{"formula": "Ga2PSb", "sg": "R3m, #160", "case": "+2.4% uniaxial deformation along [0001]", "xc": "r²SCAN+SOC", "density of states within about 0.2 eV of the Fermi energy [states/eV per atom]": 0.018}
{"formula": "AlAsGa4Sb4", "sg": "R3m, #160", "xc": "TPSS", "density of states within about 0.2 eV of the Fermi energy [states/eV per atom]": 0.034}
{"formula": "AuGaNiSc", "sg": "P63mc, #186", "xc": "WC", "density of states within about 0.2 eV of the Fermi energy [states/eV per atom]": 0.501}
{"formula": "B6Nb2Sc(10-10) surface", "sg": "P6/mmm, #191", "case": "film 13.9 angstroms in thickness", "xc": "DFT-HSE06", "density of states within about 0.2 eV of the Fermi energy [states/eV per atom]": 0.152}
{"formula": "In3N2As", "sg": "P3m1", "xc": "AM05", "density of states within about 0.2 eV of the Fermi energy [states/eV per atom]": 0.154}
{"formula": "C2SSiV4", "sg": "P-6m2, #187", "xc": "DFT-HSE06", "density of states within about 0.2 eV of the Fermi energy [states/eV per atom]": 0.330}
{"formula": "InGaSb2", "sg": "R3m", "xc": "SCAN", "density of states within about 0.2 eV of the Fermi energy [states/eV per atom]": 0.037}
{"formula": "BaZn2AlGe", "sg": "I4mm", "xc": "r²SCAN+SOC", "density of states within about 0.2 eV of the Fermi energy [states/eV per atom]": 0.312}
{"formula": "Al3Ni2V", "sg": "P4/mmm, #123", "xc": "r²SCAN+rVV10", "density of states within about 0.2 eV of the Fermi energy [states/eV per atom]": 0.422}
{"formula": "Pt2NiSi3", "sg": "R3m", "case": "-1% biaxial strain in the (11-20) plane", "xc": "SOGGA", "density of states within about 0.2 eV of the Fermi energy [states/eV per atom]": 0.398}
{"formula": "Mg2Pd3Sb", "sg": "P-3m1", "xc": "r²SCAN+D3(BJ)-ATM", "density of states within about 0.2 eV of the Fermi energy [states/eV per atom]": 0.345}
{"formula": "CuMg5(10-10) surface", "sg": "P-62m, #189", "case": "film 9.2 angstroms in thickness", "xc": "DFT-HSE06", "density of states within about 0.2 eV of the Fermi energy [states/eV per atom]": 0.357}